DFT results

When beta-GeS2 (P21/c) is calculated with rev-vdW-DF2, the unit cell volume is 1241 Å³ and the number of formula units Z is 16.
We ran PET-MAD-S 1.6 (machine-learned potential) on KIn4 (I4/mmm, No. 139) and found that its unit cell volume is 298.3 Å³, its number of atoms in the cell is 10 and its volume per atom is 29.83 Å³.
We ran rVV10 on VPtSSe3 (Pm) and found that its unit cell volume is 125.8 Å³, its number of formula units Z is 1 and its volume per atom is 20.97 Å³.
When Rb2AgEuCl6 (Fm-3m) is calculated with r²SCAN+rVV10, the cell volume is 1196 Å³ and the number of atoms in the cell is 40.
When Mg4HgS5 (R3m) is calculated with r²SCAN+rVV10, the cell volume (hexagonal axes) is 691.2 Å³ and the number of formula units Z is 3.
We ran DFT-PBE on SmTl (I4_1/amd, No. 141) and found that its unit cell volume is 233.3 Å³ and its number of atoms in the cell is 8.
We ran PET-OMAD-S (machine-learned potential) on SrIn2H2 (P-3m1) and found that its unit cell volume is 93.42 Å³ and its number of formula units Z is 1.
When PbAs2S4 (Pnma) is calculated with PET-MAD-S 1.6 (machine-learned potential), the volume of the unit cell (28 atoms) is 668.1 Å³ and the volume per atom is 23.86 Å³.
When CaCu2In (P4/mmm, No. 123) is calculated with vdW-DF-cx, the unit cell volume (4 atoms) is 75.74 Å³ and the volume per atom is 18.93 Å³.
When ordered PbS0.9Se0.1 (C2/m, No. 12) is calculated with DFT-PBEsol, the volume of the unit cell (40 atoms) is 1038 Å³ and the volume per atom is 25.96 Å³.
When In2SnSe (I-42d, No. 122) is calculated with DFT-r2SCAN, the cell volume V is 530.2 Å³ and the number of formula units Z is 4.
We ran DFT-PBEsol on Li2BaCaP2 (P-3m1, No. 164) and found that its unit cell volume (6 atoms) is 129.3 Å³.
We ran MACE-MPA-0 (machine-learned potential) on YAgSeTe (C2/m, No. 12) and found that its unit cell volume (Z = 4) is 444.3 Å³ and its volume per atom is 27.77 Å³.
We ran rVV10 on CdGe2HfO5 (P3m1, No. 156) and found that its unit-cell volume is 135.9 Å³, its number of formula units Z is 1 and its volume per atom is 15.10 Å³.
When In2Ga2Te3S (Cmmm, No. 65) is calculated with DFT-r2SCAN, the cell volume is 938.6 Å³ and the number of formula units Z is 4.
When NaS (P-1) is calculated with DFT-PBEsol, the volume of the unit cell (4 atoms) is 95.94 Å³.
We ran DFT-r2SCAN on Rh3AuB (R-3m, No. 166) and found that its unit-cell volume (hexagonal axes, Z = 6) is 405.3 Å³.
When MnWO4(SeO3) (P-3) is calculated with r²SCAN+U+rVV10, the unit cell volume is 721.2 Å³ and the number of atoms in the cell is 60.
We ran DFT-PBEsol on SrGe4Se4S (Immm, No. 71) and found that its unit-cell volume (Z = 2) is 455.1 Å³.
When LiMgMnIn13GaAs16 (P1, No. 1) is calculated with r²SCAN+rVV10, the cell volume V is 878.8 Å³ and the number of atoms in the cell is 33.
We ran DFT-PBEsol on Cu5Co7 (P3m1, No. 156) and found that its volume of the unit cell (Z = 1) is 129.5 Å³.
When AsP3Te6 (Cm, No. 8) is calculated with vdW-DF3-opt1, the conventional cell volume (Z = 2) is 522.3 Å³ and the volume per atom is 26.12 Å³.
We ran DFT-PBEsol on Hf3Ge3N8 (R-3m, No. 166) and found that its unit cell volume (hexagonal axes) is 487.3 Å³, its number of formula units Z is 3 and its volume per atom is 11.60 Å³.
We ran DFT-PBEsol on LaRh2O6 (P-31m, No. 162) and found that its volume of the unit cell (9 atoms) is 118.6 Å³.